Computed values

Crystal	Space group	Functional	Electrons per atom (filled shells, Mn 3d)	Band centre from the Fermi level (filled shells, Mn 3d) [eV]	Electrons per atom (filled shells, Pd 4d)	Band centre from the Fermi level (filled shells, Pd 4d) [eV]	Electrons per atom (filled shells, Te 5s)	Band centre from the Fermi level (filled shells, Te 5s) [eV]
Mn1 Pd9 Te2	P4/mmm	r2SCAN	5.4	-3.12	9.4	-2.72	1.8	-12.43